Computed values

monoclinic Ac<sub>4</sub>RhIr<sub>2</sub> (C2/m, no. 12) by DFT-r2SCAN -> nearest neighbours (Ac–Ir) 2.90 Å, nearest neighbours (Ac–Rh) 3.06 Å
orthorhombic Er<sub>3</sub>GaS<sub>6</sub> (Cmc2<sub>1</sub>, no. 36) by r2SCAN+rVV10 -> density 5.79 g/cm³, energy above competing phases -6 meV/atom; vs measured: density = 5.83 g/cm³ (orthorhombic, X-ray density)
cubic LaSe (Fm-3m, no. 225) by a learned potential, Reuss's bound at 300 K, on a structure that the potential relaxed and DFT didn't -> Reuss bulk modulus at 300 K by a learned potential 78.5 GPa; vs measured: bulk modulus = 74 GPa
monoclinic Sr<sub>2</sub>BiIrO<sub>6</sub> (P2<sub>1</sub>/c, no. 14), (010) facet, O-terminated, with O and Sr beneath by DFT-r2SCAN -> outer atoms move out from slab middle (O) -0.35 Å
triclinic BiBr<sub>11</sub> (P-1, no. 2) by r2SCAN+rVV10 -> field gradient Vzz (Bi) 34.4 ×10²¹ V/m², field gradient's asymmetry (Bi) 0.77, quadrupole coupling size (Bi) 351 MHz, highest NQR line (Bi) 55.5 MHz
CdSO4·H2O (P21/c), O-site C, reduced coordinates (0.11, 0.74, 0.61), position 4e by r2SCAN with HSE06 band edges -> transition level above valence band (+2/+1) 1.94 eV, transition level below conduction band (+2/+1) 3.68 eV, transition level above valence band (+1/0) 2.75 eV, transition level below conduction band (+1/0) 2.87 eV, transition level above valence band (0/-1) 3.69 eV, transition level below conduction band (0/-1) 1.93 eV
zinc-blende GaP by vdW-DF-cx -> elastic constant C33 131 GPa, elastic constant C44 65.9 GPa, elastic constant C66 65.9 GPa; vs measured: C44 = 70.47 GPa (zincblende, single crystal, 300 K, n-type, 1-8e16 cm-3)
Cu4SnSiS6 (Cm), -3.6% biaxial strain in the (001) plane, other dimensions held by PET-OMat-S (machine-learned potential) (remark: without LO-TO splitting) -> highest zone-center phonon 543 cm⁻¹
tetragonal Ti<sub>2</sub>IrIn (P4/mmm, no. 123) by DFT-r2SCAN -> mean interband ε2 from 800 to 2500 nm 24
orthorhombic CsRbPbBrI<sub>3</sub> (Imm2, no. 44) by PET-MAD-S 1.6 (machine-learned potential) -> volume 50.4 Å³ per atom
trigonal In<sub>4</sub>Sb<sub>3</sub>Te (P3m1, no. 156) by r2SCAN+rVV10 -> formation energy -0.23 eV per atom
orthorhombic Hf<sub>2</sub>WPt (Cmmm, no. 65) by HSEsol -> density of states within about 0.4 eV of the Fermi level 0.503 states/eV per atom
orthorhombic NbVMoSi (Ama2, no. 40) by DFT-HSE06 -> formation energy -0.49 eV per atom
trigonal Pb<sub>4</sub>AtBr<sub>7</sub> (P3m1, no. 156) by r2SCAN+rVV10 -> formation energy -0.96 eV per atom
Ca3Ni4Ga4 (I-43m), (110) surface, ending in half a plane of Ca over Ga by DFT-r2SCAN -> surface energy 1.28 J/m²
cubic RbLiSeO<sub>4</sub> (F-43m, no. 216) by LAK -> electron effective mass 0.57 electron masses
BaTiO3 (C2/c) by r2SCAN shifted to the HSE06 gap -> onset of direct absorption at 1 per μm 5.01 eV, computed onset above band gap 0.15 eV, onset of direct absorption at 10 per μm 5.14 eV, direct absorption at 589 nm 0.00 per μm, efficiency of an ideal solar cell 0.5 μm thick by direct absorption 0.0 %
triclinic Eu<sub>2</sub>AmMoO<sub>6</sub> (P-1, no. 2) by r2SCAN+U -> plasma frequency 0.66 eV, rms Fermi velocity 0.56 ×10⁵ m/s, resistivity times mean free path 71.0 ×10⁻¹⁶ Ω m², lowest plasma frequency 0.44 eV, highest plasma frequency 0.92 eV, resistivity times mean free path along best axis 41.2 ×10⁻¹⁶ Ω m²
NbPdCu (P-6m2) by DFT-r2SCAN -> quadrupole coupling size (Pd) 2.26 MHz, highest NQR line (Pd) 0.679 MHz, field gradient Vzz (Cu) 2.99 ×10²¹ V/m², field gradient's asymmetry (Cu) 0.00, quadrupole coupling size (Cu) 15.9 MHz, highest NQR line (Cu) 7.96 MHz
rorisite (CaClF) (P4/nmm, no. 129) by DFT-HSE06 -> computed least direct gap 7.29 eV, computed band gap with spin-orbit coupling 7.27 eV
orthorhombic LiCd<sub>2</sub>GaSe<sub>2</sub>S<sub>2</sub> (Fmm2, no. 42) by DFT-r2SCAN -> formation energy -0.95 eV per atom
Rb2TiI4F2 (C2/m) by r2SCAN+rVV10 -> field gradient Vzz (Rb) -1.82 ×10²¹ V/m², field gradient's asymmetry (Rb) 0.42, quadrupole coupling size (Rb) 5.88 MHz, highest NQR line (Rb) 3.02 MHz, field gradient Vzz (Ti) -13.0 ×10²¹ V/m², field gradient's asymmetry (Ti) 0.01
monoclinic Rb<sub>3</sub>CeTb<sub>2</sub>S<sub>6</sub> (C2/m, no. 12) by r2SCAN+rVV10 shifted to the HSE06 gap -> refractive index at long wavelengths 2.00, electronic permittivity 4.00, refractive index at 589 nm 2.05, birefringence at long wavelengths 0.078, birefringence at 589 nm 0.090, Abbe number 26
tetragonal Gd<sub>3</sub>V<sub>2</sub>N<sub>6</sub> (I4/mmm, no. 139) by DFT-r2SCAN -> computed band gap 0.00 eV